Computed values

| formula | symmetry | system | functional | remark | result | measured |
|---|---|---|---|---|---|---|
| K5Tl(CO3)Se3 | P-1 | - | r²SCAN shifted to the HSE06 gap | - | 589 nm refractive index along an indicatrix axis inclined at 43° to b 2.09; refractive index at 589 nm for light polarized at 41° to a 2.22; refractive index at 37° from [001] at a wavelength of 589 nm 2.26 | - |
| Ba2OS | Pmn21 | - | r²SCAN+rVV10 and r²SCAN | signs depend on the cell's orientation | piezo coefficient d15 7.1 pC/N; piezo coefficient d24 2.9 pC/N; piezo coefficient d31 3.2 pC/N; piezo coefficient d32 7.9 pC/N; piezo coefficient d33 -17.7 pC/N | - |
| Pd3CrSe4 | #215 | - | r²SCAN | - | density of states at the Fermi energy 0.79 per eV per atom | - |
| C8H14Cl2Cu2N4S2 | #14 | - | r²SCAN+rVV10 | - | absolute value of the nuclear quadrupole coupling constant of sulfur 29.1 MHz; highest nuclear quadrupole resonance frequency of sulfur 15.1 MHz; electric field gradient V_zz at Cl 5.72 ×10²¹ V/m²; quadrupole asymmetry parameter for chlorine 0.65; absolute value of the nuclear quadrupole coupling constant of chlorine 11.3 MHz; highest nuclear quadrupole resonance frequency of chlorine 6.03 MHz | - |
| Cd8S6TeSe | #6 | - | Stillinger-Weber (force field) | - | wavenumber of the lowest-lying optical phonon at the Brillouin zone centre (negative if imaginary) 78.59 cm-1 | - |
| CsRb2TiF7 | #127 | - | r²SCAN | - | absolute value of the nuclear quadrupole coupling constant of rubidium 3.04 MHz; highest nuclear quadrupole resonance frequency of rubidium 1.52 MHz; electric field gradient V_zz at Ti 0.99 ×10²¹ V/m²; quadrupole asymmetry parameter for titanium 0.14; absolute value of the nuclear quadrupole coupling constant of titanium 5.91 MHz; highest nuclear quadrupole resonance frequency of titanium 1.27 MHz | - |
| LaZnSbO | #129 | - | r²SCAN | - | 5d-projected electron count per La site in the occupied bands 1.4; occupied La 5d band center relative to the valence band maximum -4.42 eV; 4f-projected electron count per La site in the occupied bands 0.2; occupied La 4f band center relative to the valence band maximum -3.47 eV; 3d-projected electron count per Zn site in the occupied bands 10; occupied Zn 3d band center relative to the valence band maximum -7.79 eV | - |
| TaNiSi | #216 | ε_biax = -1% in the (001) plane | r²SCAN | - | calculated bandgap energy 0.00 eV | - |
| Pd3InAl2 | #123 | - | r²SCAN | - | 4d-projected electron count per Pd site in the occupied bands 9.4; centroid of the occupied Pd 4d PDOS (E_F = 0) -3.88 eV; 5s-projected electron count per In site in the occupied bands 1.0; centroid of the occupied In 5s PDOS (E_F = 0) -6.80 eV; 5p-projected electron count per In site in the occupied bands 2.1; centroid of the occupied In 5p PDOS (E_F = 0) -3.96 eV | - |
| K2VI3F | #71 | - | GGA-PBEsol | - | volume 30.5 Å³ per atom | - |
| Na2FeAtO6 | #14 | - | r²SCAN+U | - | average QTAIM charge of Na 0.89 e; average QTAIM charge of Fe 2.00 e; average QTAIM charge of At 3.28 e; average QTAIM charge of O -1.17 e | - |
| KMg4Bi3 | P4/mmm | - | r²SCAN shifted to the HSE06 gap with spin–orbit coupling | - | zero-frequency electronic refractive index 3.42; optical dielectric constant 11.7; optical constant n at 589 nm 3.96; static electronic birefringence 0.132; birefringence Δn at 589 nm 0.093; energy at which direct absorption first reaches 1 per micrometre 0.74 eV | - |
| BiHfIrO6 | #163 | evaluated at temperature T = 600 K | r²SCAN | - | cubic force at classical thermal amplitudes (% of harmonic) 23; 4ph percentage of the scattering rate of heat-carrying modes 17; coherences' conductivity κ_C as a percentage of total lattice thermal conductivity 37 | - |
| Hf3VC2Si2 | #156 | - | HISS | - | electronic DOS in a window of about ±0.2 eV centered on the Fermi energy 0.208 states/eV per atom; DOS spin polarization near E_F -28.08 %; largest on-site spin moment 1.377 Bohr magnetons | - |
| AgCoS2 | #166 | - | r²SCAN with spin–orbit coupling | The undoped crystal's own electrons and holes change the coefficient by 10 μV/K or more up to 10¹⁹ per cm³ at 600 K and up to 10²⁰ at 900 K, and the second set's often at heavier doping and lower temperature too. Those values, of which some even have their sign reversed, hang on the gap, and on giving electrons and holes the same relaxation time. r2SCAN usually makes a gap too narrow. HSE06 gives these bands a gap of 1.23 eV | 300 K conductivity-to-relaxation-time ratio (undoped) 6.8e-05 ×10¹⁸ per Ω m s; 600 K conductivity-to-relaxation-time ratio (undoped) 0.056 ×10¹⁸ per Ω m s; 900 K conductivity-to-relaxation-time ratio (undoped) 0.69 ×10¹⁸ per Ω m s | - |
| LaNbO3(TeO3) | #2 | - | r²SCAN | - | optical dielectric constant 4.46; ionic dielectric constant 13.2; optical refractive index 2.11; linear birefringence 0.146; sub-bandgap reflectance 0.128; electronic polarizability 16.8 Å³ per formula unit | - |
| BaMg2PNO8 | #143 | - | vdW-DF3-opt2 | - | conduction-band effective mass 0.53 m_e | - |
| C5H8N4O4 | #9 | under 6 GPa | r²SCAN+D3(BJ) | without LO-TO splitting | highest-frequency Γ mode without LO–TO splitting 3558 cm-1 | - |
| Y3ZnIn3 | #12 | - | r²SCAN | - | electric field gradient V_zz at Zn 3.17 ×10²¹ V/m²; quadrupole asymmetry parameter for zinc 0.23; absolute value of the nuclear quadrupole coupling constant of zinc 9.34 MHz; highest nuclear quadrupole resonance frequency of zinc 2.77 MHz | - |
| Ca2LaCu2GaO7 | #1 | - | r²SCAN | - | m_e* (2° from [110]) 0.89 m_e; [1−10]-direction electron mass 1.0 m_e | - |
| Mo2Te3Se | #156 | evaluated at temperature T = 300 K | r²SCAN+rVV10 | - | cubic force at classical thermal amplitudes (% of harmonic) 13; 4ph percentage of the scattering rate of heat-carrying modes 3; coherences' conductivity κ_C as a percentage of total lattice thermal conductivity 0.00 | - |
| Ga2S3 | #166 | - | optB86b-vdW | - | ΔE_f -0.59 eV atom⁻¹ | Ga2S3 (Cc): formation enthalpy = -1.065 eV/atom (298 K) |
| As2Te2Se | R-3m | Sn on As's site | r²SCAN+rVV10, against HSE06's band edges | relaxed again to a volume 8% larger than its try's | donor transition level below the conduction band minimum 0.39 eV; acceptor ionization energy ΔE_A from the valence band edge 0.43 eV; deepest defect energy level (above the VBM or below the CBM, whichever is closer) 0.39 eV | - |
| CaAgTaS4 | #63 | - | HSE | - | calculated E_g (direct) 2.84 eV; calculated SOC-corrected band gap 2.76 eV; calculated lowest direct bandgap including spin-orbit interaction 2.83 eV | - |